Compound	Space group	System	Functional	Polaron self-trapping energy [eV]	Energy level above the valence band maximum [eV]	Strain energy of the distorted lattice [eV]
Zn4(P2S6)3	C2/m	self-localized hole	r²SCAN+rVV10	0.06	0.54	0.48